First-principles data

DFT (r2SCAN) predicts that Sr2Ag3Au (Fmmm) has a formation energy from the elements of -0.42 eV/atom.

AM05 gives In2GaBAs4 (Pmm2) a formation energy from the elements of -0.05 eV/atom.

DFT (r2SCAN) predicts that Li3Nb4O12 (P1) has a formation energy from the elements of -2.66 eV/atom.

DFT (r2SCAN) predicts that Hf2NbO6 (P2_1/c) has a formation energy from the elements of -3.41 eV/atom.